| compound | symmetry | system | functional | remark | result |
|---|---|---|---|---|---|
| InAlP2 | P-4m2 | Cr on In's site | DFT-HSE06 | - | ZPL position for electron capture by a center of charge 0 1.23 eV; Franck–Condon relaxation energy on electron trapping by the 0 charge state 0.21 eV; average vibrational quantum for electron capture by a centre of charge 0 38 meV; lower-bound Huang-Rhys factor for capture of an electron by the defect with charge 0 5.5; classical electron capture barrier for charge state 0 1.24 eV; PL peak position for radiative electron capture by the 0 charge state 1.02 eV |
| Ta3SBr7 | Cm | F on Br's site, site 4b at 0.18 0.25 0.27 | r2SCAN+rVV10 with HSE06 band edges | - | ZPL position for electron capture by a center of charge +1 1.40 eV; Franck–Condon relaxation energy on electron trapping by the +1 charge state 0.25 eV; average vibrational quantum for electron capture by a centre of charge +1 27 meV; lower-bound Huang-Rhys factor for capture of an electron by the defect with charge +1 9.1; classical electron capture barrier for charge state +1 1.34 eV; PL peak position for radiative electron capture by the +1 charge state 1.15 eV |
| AuInS | P21/c | S on In's site | r2SCAN with HSE06 band edges | - | zero-phonon line energy E_ZPL for capture of a hole by the defect with charge 0 0.70 eV; E_rel (h⁺ capture at q = 0) 0.39 eV; mean phonon energy of the q → q + 1 hole-capture transition with q = 0 8 meV; lower bound on the Huang–Rhys factor S for hole capture in charge state 0 46.8; classical barrier ΔEb for non-radiative hole capture in the 0 charge state 0.06 eV |
| Mo1 S4 W1 | No. 35 | interstitial Mo | r2SCAN+rVV10 with HSE06 band edges | - | zero-phonon line energy E_ZPL for capture of a hole by the defect with charge 0 0.86 eV; E_rel (h⁺ capture at q = 0) 0.12 eV; mean phonon energy of the q → q + 1 hole-capture transition with q = 0 30 meV; lower bound on the Huang–Rhys factor S for hole capture in charge state 0 4.0; classical barrier ΔEb for non-radiative hole capture in the 0 charge state 1.17 eV; Eem (radiative h⁺ capture, initial charge 0) 0.74 eV |
| c-diindium trioxide | - | F interstitial | DFT-HSE06 | further charges may be stable | ZPL position for electron capture by a center of charge 0 1.75 eV; Franck–Condon relaxation energy on electron trapping by the 0 charge state 1.58 eV |
| Sn(PF6)F | P1 | Cl on F's site, site 1a at 0.54 0.92 0.87 | r2SCAN+rVV10 with HSE06 band edges | - | ZPL position for electron capture by a center of charge +1 4.34 eV; Franck–Condon relaxation energy on electron trapping by the +1 charge state 1.73 eV; average vibrational quantum for electron capture by a centre of charge +1 47 meV; lower-bound Huang-Rhys factor for capture of an electron by the defect with charge +1 37.0; classical electron capture barrier for charge state +1 0.99 eV; PL peak position for radiative electron capture by the +1 charge state 2.61 eV |
| Ag1 As3 K2 Se6 | No. 14 | substitutional Ho impurity at the Ag site | r2SCAN+rVV10 with HSE06 band edges | further charges may be stable | ZPL position for electron capture by a center of charge +2 1.36 eV; Franck–Condon relaxation energy on electron trapping by the +2 charge state 0.56 eV; average vibrational quantum for electron capture by a centre of charge +2 13 meV; lower-bound Huang-Rhys factor for capture of an electron by the defect with charge +2 43.3; classical electron capture barrier for charge state +2 0.28 eV; PL peak position for radiative electron capture by the +2 charge state 0.79 eV |
| BeSeO3·H2O | No. 19 | substitutional N impurity at the O site, crystallographic site 4a located at 0.09, 0.09, 0.08 | r2SCAN with HSE06 band edges | - | ZPL position for electron capture by a center of charge 0 4.28 eV; Franck–Condon relaxation energy on electron trapping by the 0 charge state 1.70 eV; average vibrational quantum for electron capture by a centre of charge 0 100 meV; lower-bound Huang-Rhys factor for capture of an electron by the defect with charge 0 17.1; classical electron capture barrier for charge state 0 0.98 eV; PL peak position for radiative electron capture by the 0 charge state 2.59 eV |
| Ga1 O5 Sr1 Ta1 | No. 15 | substitutional Pm impurity at the Sr site | r2SCAN with HSE06 band edges | further charges may be stable | zero-phonon line energy E_ZPL for capture of a hole by the defect with charge 0 4.79 eV; E_rel (h⁺ capture at q = 0) 0.83 eV; mean phonon energy of the q → q + 1 hole-capture transition with q = 0 87 meV; lower bound on the Huang–Rhys factor S for hole capture in charge state 0 9.6; classical barrier ΔEb for non-radiative hole capture in the 0 charge state 4.69 eV; Eem (radiative h⁺ capture, initial charge 0) 3.96 eV |
| tetragonal zirconium(IV) oxide | - | substitutional Pd impurity at the Zr site | r2SCAN with HSE06 band edges | - | ZPL position for electron capture by a center of charge 0 2.94 eV; Franck–Condon relaxation energy on electron trapping by the 0 charge state 1.32 eV; average vibrational quantum for electron capture by a centre of charge 0 61 meV; lower-bound Huang-Rhys factor for capture of an electron by the defect with charge 0 21.6; classical electron capture barrier for charge state 0 0.50 eV; PL peak position for radiative electron capture by the 0 charge state 1.62 eV |
| BaTiO3 | Amm2 | O vacancy, site 4e at 0.5 0.24 0.27 | DFT-HSE06 | further charges may be stable; By its imaginary polar vibration the perfect crystal would distort at 0 K, and these numbers are for the undistorted form | zero-phonon line energy E_ZPL for capture of a hole by the defect with charge +1 3.34 eV; E_rel (h⁺ capture at q = +1) 1.03 eV; mean phonon energy of the q → q + 1 hole-capture transition with q = +1 70 meV; lower bound on the Huang–Rhys factor S for hole capture in charge state +1 14.7; classical barrier ΔEb for non-radiative hole capture in the +1 charge state 1.30 eV; Eem (radiative h⁺ capture, initial charge +1) 2.31 eV |
| high-temperature barium metagermanate | - | substitutional K impurity at the Ba site | r2SCAN with HSE06 band edges | - | ZPL position for electron capture by a center of charge 0 3.97 eV; Franck–Condon relaxation energy on electron trapping by the 0 charge state 1.25 eV; average vibrational quantum for electron capture by a centre of charge 0 52 meV; lower-bound Huang-Rhys factor for capture of an electron by the defect with charge 0 23.9; classical electron capture barrier for charge state 0 1.48 eV; PL peak position for radiative electron capture by the 0 charge state 2.72 eV |
| ilmenite-type magnesium metagermanate | No. 148 | substitutional Al impurity at the Ge site | r2SCAN with HSE06 band edges | further charges may be stable | ZPL position for electron capture by a center of charge 0 4.25 eV; Franck–Condon relaxation energy on electron trapping by the 0 charge state 1.39 eV; average vibrational quantum for electron capture by a centre of charge 0 64 meV; lower-bound Huang-Rhys factor for capture of an electron by the defect with charge 0 21.8; classical electron capture barrier for charge state 0 1.47 eV; PL peak position for radiative electron capture by the 0 charge state 2.86 eV |
| lithium orthogermanate | No. 63 | substitutional F impurity at the O site, on the 8f position with (x, y, z) = (0, 0.2, 0.51) | r2SCAN with HSE06 band edges | - | zero-phonon line energy E_ZPL for capture of a hole by the defect with charge 0 4.29 eV; E_rel (h⁺ capture at q = 0) 2.07 eV; mean phonon energy of the q → q + 1 hole-capture transition with q = 0 57 meV; lower bound on the Huang–Rhys factor S for hole capture in charge state 0 36.4; classical barrier ΔEb for non-radiative hole capture in the 0 charge state 0.60 eV; Eem (radiative h⁺ capture, initial charge 0) 2.22 eV |
| Ag2 Mg1 S1 Se3 Si1 | No. 8 | vacant S site | r2SCAN with HSE06 band edges | - | ZPL position for electron capture by a center of charge +2 1.08 eV; Franck–Condon relaxation energy on electron trapping by the +2 charge state 0.53 eV; average vibrational quantum for electron capture by a centre of charge +2 25 meV; lower-bound Huang-Rhys factor for capture of an electron by the defect with charge +2 20.9; classical electron capture barrier for charge state +2 0.14 eV; PL peak position for radiative electron capture by the +2 charge state 0.55 eV |
| gallium monosulfide | No. 166 | vacant S site | r2SCAN+rVV10 with HSE06 band edges | - | zero-phonon line energy E_ZPL for capture of a hole by the defect with charge -1 1.48 eV; E_rel (h⁺ capture at q = -1) 0.49 eV; mean phonon energy of the q → q + 1 hole-capture transition with q = -1 24 meV; lower bound on the Huang–Rhys factor S for hole capture in charge state -1 20.5; classical barrier ΔEb for non-radiative hole capture in the -1 charge state 0.51 eV; Eem (radiative h⁺ capture, initial charge -1) 0.99 eV |